First-principles data

r2SCAN+rVV10 run on cubic Sc3InN(100) deposited on cubic TiRu(100) finished: ideal work of separation (W_sep) = 5.33 J/m^2, shortest nearest-neighbour distance across the interface = 2.16 angstrom, work function of the film minus that of the substrate = -0.597 eV